rock-salt ZnO (space group Fm-3m) / CHGNet 0.3.0 (machine-learned potential) / unit cell volume: 81.23 Å³ / number of formula units Z: 4